Computed values

compound; symmetry; case; functional; remark; result
Bi4Se4Br3Cl; Cm; -; PET-MAD-S 1.6+D3(BJ) (machine-learned potential); -; "Hill-averaged shear modulus GH 12.68 GPa; E_VRH 32.04 GPa; ν_VRH 0.263"
GeLa3; I4/mmm, tetragonal; -; PET-OMAD-S (machine-learned potential); -; "Hill-averaged shear modulus GH 19.15 GPa; E_VRH 50.53 GPa; elastic stiffness coefficient c11 75.75 GPa; elastic stiffness coefficient c12 48.55 GPa; elastic stiffness coefficient c13 27.70 GPa; elastic stiffness coefficient c33 66.61 GPa"
CrMo2Pd4Pt4W; Pmm2, orthorhombic; -; MACE-MPA-0 (machine-learned potential); -; "Hill-averaged shear modulus GH 103.5 GPa; E_VRH 270.4 GPa; ω_max(Γ) of the simulation cell 195.6 1/cm; enthalpy of mixing ΔH_mix from the Pmm2 end members MoWPt2Pd2 and CrMoPt2Pd2 0.254 meV/atom; ν_VRH 0.306; polycrystalline longitudinal sound velocity 4.998 km/s"
Hf2S2Se4Zr; C2/m, monoclinic; -; PET-OMat-S+D3(BJ) (machine-learned potential); -; "Hill-averaged shear modulus GH 27.52 GPa; E_VRH 66.69 GPa; ν_VRH 0.212"
BeGe2MgP4; I-4, tetragonal; -; PET-OMAD-S (machine-learned potential); -; "Hill-averaged shear modulus GH 39.04 GPa; E_VRH 100.1 GPa; elastic stiffness coefficient c11 110.9 GPa; elastic stiffness coefficient c12 58.47 GPa; elastic stiffness coefficient c13 59.10 GPa; elastic stiffness coefficient c33 115.7 GPa"
NiScZn4; P-6m2, hexagonal; -; MACE-MPA-0 (machine-learned potential); -; "Hill-averaged shear modulus GH 59.26 GPa; E_VRH 149.1 GPa; elastic stiffness coefficient c11 181.6 GPa; elastic stiffness coefficient c12 68.59 GPa; elastic stiffness coefficient c13 57.35 GPa; elastic stiffness coefficient c33 195.6 GPa"
Ca2PbS3; P-3m1; -; PET-MAD-S 1.6 (machine-learned potential); -; "Hill-averaged shear modulus GH 36.28 GPa; E_VRH 90.03 GPa; elastic stiffness coefficient c11 100.8 GPa; elastic stiffness coefficient c12 30.75 GPa; elastic stiffness coefficient c13 39.97 GPa; elastic stiffness coefficient c33 98.48 GPa"
O6Pb2ScTa; Amm2, orthorhombic; -; PET-OMAD-S (machine-learned potential); -; "Hill-averaged shear modulus GH 50.02 GPa; E_VRH 131.4 GPa; ν_VRH 0.314; polycrystalline longitudinal sound velocity 4.525 km/s; vt (polycrystal) 2.358 km/s; Debye temperature derived from elastic moduli 329.2 K"
CuIn4Ni2; R-3m, rhombohedral; cell parameters taken from Ni2CuSn4; MACE-MPA-0 (machine-learned potential); -; "Hill-averaged shear modulus GH 24.02 GPa; E_VRH 64.83 GPa; elastic stiffness coefficient c11 97.33 GPa; elastic stiffness coefficient c12 61.77 GPa; elastic stiffness coefficient c13 55.51 GPa; elastic stiffness coefficient c33 106.3 GPa"
Cu4IrNb; F-43m, cubic; -; HISS; -; "Hill-averaged shear modulus GH 91.41 GPa; E_VRH 240.9 GPa; elastic stiffness coefficient c11 378.0 GPa; elastic stiffness coefficient c12 141.1 GPa; elastic stiffness coefficient c44 76.79 GPa; ν_VRH 0.318"
Ga2CuAgO4; P-6m2; -; PBEsol; -; "Hill-averaged shear modulus GH 54.04 GPa; E_VRH 145.8 GPa; elastic stiffness coefficient c11 245.0 GPa; elastic stiffness coefficient c12 88.66 GPa; elastic stiffness coefficient c13 94.15 GPa"
Mn6GaSn; P4/mmm; -; MACE-MPA-0 (machine-learned potential); not the ground state; "Hill-averaged shear modulus GH 59.59 GPa; E_VRH 148.3 GPa; elastic stiffness coefficient c11 138.8 GPa; elastic stiffness coefficient c12 73.94 GPa; elastic stiffness coefficient c13 79.75 GPa; elastic stiffness coefficient c33 126.7 GPa"
tetragonal PtS; -; -; PET-OMAD-S (machine-learned potential); -; "Hill-averaged shear modulus GH 29.22 GPa; E_VRH 81.76 GPa; elastic stiffness coefficient c11 183.2 GPa; elastic stiffness coefficient c12 66.98 GPa; elastic stiffness coefficient c13 129.3 GPa; elastic stiffness coefficient c33 290.9 GPa"
C2Cr2N3Zr3; I4mm, tetragonal; -; PET-OMat-S (machine-learned potential); -; "Hill-averaged shear modulus GH 130.0 GPa; E_VRH 323.6 GPa; elastic stiffness coefficient c11 392.0 GPa; elastic stiffness coefficient c12 138.0 GPa; elastic stiffness coefficient c13 105.8 GPa; elastic stiffness coefficient c33 416.7 GPa"
As5Ga4In; Imm2, orthorhombic; -; PBEsol; -; "Hill-averaged shear modulus GH 38.80 GPa; E_VRH 97.27 GPa; ν_VRH 0.253; Vickers hardness predicted by an empirical model 5.859 GPa; polycrystalline longitudinal sound velocity 4.670 km/s; vt (polycrystal) 2.684 km/s"
Rb5LiO6; Imm2; -; MACE-MPA-0 (machine-learned potential); -; "Hill-averaged shear modulus GH 5.76 GPa; E_VRH 15.90 GPa; ω_max(Γ) of the simulation cell 785.0 1/cm; ν_VRH 0.380; polycrystalline longitudinal sound velocity 2.967 km/s; vt (polycrystal) 1.304 km/s"